First-principles data

Calculations on MgSi2O5 (Cmcm) with PBEsol yield a volume of the unit cell of 303.6 Å³ and a number of formula units Z of 4.
Calculations on Cs2ZnH4 (I4/mmm) with PBEsol yield a volume of the unit cell of 243.8 Å³ and a number of formula units Z of 2.
With r2SCAN+rVV10, we obtain for KB3O5 (C2) a volume of the unit cell of 203.4 Å³ and a number of formula units Z of 2.
With SevenNet-l3i5 (machine-learned potential), we obtain for GeTiO4 (Cmmm) a unit-cell volume of 122.7 Å³ and a number of formula units Z of 2.
With MACE-MPA-0 (machine-learned potential), we obtain for Pb2HfSnO6 (P4mm) a volume of the conventional unit cell (10 atoms) of 144.2 Å³.
Calculations on BaCuSnO4 (I4mm) with PBEsol yield a cell volume of 189.9 Å³ and a number of formula units Z of 2.
With r2SCAN, we obtain for Rh2WO6 (I4/m) a conventional cell volume (Z = 8) of 964.1 Å³.
With r2SCAN+U, we obtain for Cu3Mn3Te2O16 (Cm) a unit cell volume (48 atoms) of 534.2 Å³ and a volume per atom of 11.13 Å³.
Calculations on SiO2 (C2) with PET-OMat-S (machine-learned potential) yield a unit cell volume (24 atoms) of 420.2 Å³.
Calculations on HfTi10MnB24 (Cmmm) with r2SCAN yield a volume of the conventional unit cell of 621.4 Å³, a number of atoms in the cell of 72 and a volume per atom of 8.630 Å³.
Calculations on Hf6Nb2CrIn3 (Cmmm) with optPBE-vdW yield a cell volume V of 494.2 Å³ and a number of formula units Z of 2.
With r2SCAN, we obtain for Co4N (Pm-3m) a unit cell volume (5 atoms) of 50.98 Å³.
Calculations on Na4H3F (Pm-3m) with PBEsol yield a unit cell volume of 106.3 Å³ and a number of formula units Z of 1.
With PBEsol, we obtain for Y5SiSe4 (I4/m) a unit-cell volume of 466.4 Å³ and a number of formula units Z of 2.
Calculations on CuZn3Ga (Cmcm) with PBEsol yield a conventional cell volume (Z = 4) of 281.7 Å³ and a volume per atom of 14.09 Å³.
With r2SCAN, we obtain for V3Zn2N (P4132) a cell volume V of 277.2 Å³, a number of atoms in the cell of 24 and a volume per atom of 11.55 Å³.
Calculations on CsIn4I5 (R-3m) with r2SCAN+rVV10 yield a cell volume V (hexagonal axes, 30 atoms) of 1309 Å³.
With r2SCAN, we obtain for Sr3Rh2O7 (I4/mmm) a conventional cell volume (24 atoms) of 313.2 Å³.
With MACE-MPA-0 (machine-learned potential), we obtain for CuGaOSe (P3m1) a unit-cell volume (4 atoms) of 69.71 Å³ and a volume per atom of 17.43 Å³.
With r2SCAN, we obtain for ordered SrHf0.5Zr0.5P2 (P2/m) a unit cell volume of 183.4 Å³ and a number of atoms in the cell of 8.
With BLYP, we obtain for LaAuCu2 (R3m) a unit cell volume (hexagonal axes, Z = 3) of 260.1 Å³ and a volume per atom of 21.68 Å³.
With r2SCAN, we obtain for Mn2NbSi (Fm-3m) a conventional cell volume (Z = 4) of 224.6 Å³.
Calculations on BaMgGaSn2 (I-4m2) with r2SCAN yield a unit cell volume of 285.9 Å³ and a number of atoms in the cell of 10.
Calculations on Nb2IrPt5 (I4/mmm) with MACE-MPA-0 (machine-learned potential) yield a unit cell volume (16 atoms) of 252.4 Å³ and a volume per atom of 15.78 Å³.